When GdSiI (P-3m1) is calculated with r2SCAN+rVV10, the volume-normalized absorption cross section of a small nanosphere in water (400–700 nm) is 22 μm²/μm³ and the volume-normalized absorption cross section of a small nanosphere in water (700–1350 nm) is 9.2 μm²/μm³.

We ran r2SCAN meta-GGA on Pd4Ag3Sb (I4/mmm) and found that its volume-normalized absorption cross section of a small nanosphere in water (400–700 nm) is 21 μm²/μm³ and its volume-normalized absorption cross section of a small nanosphere in water (700–1350 nm) is 5.5 μm²/μm³.

We ran r2SCAN meta-GGA on Ca2AuGa12 (No. 123) and found that its volume-normalized absorption cross section of a small nanosphere in water (400–700 nm) is 9.3 μm²/μm³ and its volume-normalized absorption cross section of a small nanosphere in water (700–1350 nm) is 4.1 μm²/μm³.

When LaMgAu2Ga (I-4m2) is calculated with r2SCAN meta-GGA, the volume-normalized absorption cross section of a small nanosphere in water (400–700 nm) is 23 μm²/μm³ and the volume-normalized absorption cross section of a small nanosphere in water (700–1350 nm) is 5.1 μm²/μm³.

We ran r2SCAN meta-GGA on Ca2SnGe (Amm2) and found that its volume-normalized absorption cross section of a small nanosphere in water (400–700 nm) is 9.8 μm²/μm³ and its volume-normalized absorption cross section of a small nanosphere in water (700–1350 nm) is 4.8 μm²/μm³.

We ran r2SCAN+rVV10 on BaSrIrGe (No. 160) and found that its volume-normalized absorption cross section of a small nanosphere in water (400–700 nm) is 30 μm²/μm³ and its volume-normalized absorption cross section of a small nanosphere in water (700–1350 nm) is 9.3 μm²/μm³.

When Y2Pt3Al (P63/mmc) is calculated with r2SCAN meta-GGA, the volume-normalized absorption cross section of a small nanosphere in water (400–700 nm) is 16 μm²/μm³ and the volume-normalized absorption cross section of a small nanosphere in water (700–1350 nm) is 4.5 μm²/μm³.

When MoAs4 (No. 15) is calculated with r2SCAN meta-GGA, the volume-normalized absorption cross section of a small nanosphere in water (400–700 nm) is 6.5 μm²/μm³ and the volume-normalized absorption cross section of a small nanosphere in water (700–1350 nm) is 2.4 μm²/μm³.

We ran r2SCAN meta-GGA on In2Ga3Sn (No. 15) and found that its volume-normalized absorption cross section of a small nanosphere in water (400–700 nm) is 3.9 μm²/μm³ and its volume-normalized absorption cross section of a small nanosphere in water (700–1350 nm) is 1.1 μm²/μm³.

When ScZr2InB (No. 123) is calculated with r2SCAN meta-GGA, the volume-normalized absorption cross section of a small nanosphere in water (400–700 nm) is 9.9 μm²/μm³ and the volume-normalized absorption cross section of a small nanosphere in water (700–1350 nm) is 2.8 μm²/μm³.

We ran r2SCAN meta-GGA on NdIr5 (P6/mmm) and found that its volume-normalized absorption cross section of a small nanosphere in water (400–700 nm) is 14 μm²/μm³ and its volume-normalized absorption cross section of a small nanosphere in water (700–1350 nm) is 2.9 μm²/μm³.

When Sc5Pd2Bi (I4/mcm) is calculated with r2SCAN meta-GGA, the volume-normalized absorption cross section of a small nanosphere in water (400–700 nm) is 18 μm²/μm³ and the volume-normalized absorption cross section of a small nanosphere in water (700–1350 nm) is 6.8 μm²/μm³.